Computed values

BaNiF5 (P4_2/mmc)
functional: r²SCAN+U
cell volume V (14 atoms): 247.8 Å³

CaZnAl (P-62m)
functional: r²SCAN+SOC
volume of the unit cell (9 atoms): 190.6 Å³

Sr2CdAsSb (Cmc21)
functional: DFT-PBEsol
unit cell volume (20 atoms): 605.9 Å³

Cu2Mg3S4 (R-3m)
functional: DFT-PBEsol
unit-cell volume (hexagonal axes, Z = 3): 435.8 Å³
volume per atom: 16.14 Å³

Yb6O6Se2S (P-31m)
functional: DFT-r2SCAN
cell volume V (Z = 1): 238.3 Å³

LaAu2InO4 (P-3m1)
functional: DFT-r2SCAN
unit cell volume: 137.8 Å³
number of atoms in the cell: 8
volume per atom: 17.22 Å³

Hf2SSe2Te (P3m1)
functional: PBE+D3(BJ)
unit cell volume (6 atoms): 147.2 Å³

AgCrZrS4 (P2/m)
functional: DFT-r2SCAN
unit cell volume (7 atoms): 144.1 Å³
volume per atom: 20.58 Å³

MgCd2Te3 (P-3m1)
functional: DFT-PBEsol
unit cell volume: 160.0 Å³
number of formula units Z: 1
volume per atom: 26.67 Å³

rhombohedral CdSnO3
functional: DFT-PBE
unit cell volume (hexagonal axes): 408.4 Å³
number of formula units Z: 6
volume per atom: 13.61 Å³

Ti2W5 (Fmmm)
functional: PET-MAD-S 1.6 (machine-learned potential)
cell volume (Z = 4): 449.3 Å³
volume per atom: 16.04 Å³

PbSnNSb (P3m1)
functional: PET-OMat-S (machine-learned potential)
volume of the unit cell: 97.61 Å³
number of formula units Z: 1

HfTiGe2O8 (I-4m2)
functional: DFT (LDA)
cell volume (24 atoms): 261.6 Å³

Mg13Ti3O14 (Pm-3m)
functional: DFT-r2SCAN
volume of the unit cell (60 atoms): 601.8 Å³

BaPdTe (F-43m)
functional: WC
unit cell volume: 351.6 Å³
number of formula units Z: 4
volume per atom: 29.30 Å³

Ba8Zn7SnAs8F8 (I-4m2)
functional: r²SCANh
unit cell volume (Z = 2): 1411 Å³